Computed values

trigonal Hf<sub>2</sub>TiGeC<sub>4</sub> (P3m1)
functional: PET-MAD-S 1.6 (machine-learned potential)
formation energy: -0.17 eV atom⁻¹

orthorhombic Lu<sub>5</sub>Pt<sub>4</sub> (Pnma)
functional: r2SCAN
K<sub>0</sub>: 111 GPa

Na3Nd2YTe6 (C2/m)
functional: r²SCAN+rVV10 shifted to the HSE06 gap
remark: 4f levels left out
calculated offset of the absorption onset above the band gap: 0.99 eV
direct optical absorption onset E<sub>onset</sub> at 10 μm⁻¹: 2.81 eV
optical absorption coefficient for vertical transitions at a wavelength of 589 nm: 0.00 per μm
ideal PCE at 0.5 μm absorber thickness (direct transitions only): 5.5 %

MgS2O7 (P-1), self-trapped electron
functional: r2SCAN
hopping activation energy E<sub>a</sub>: 1.63 eV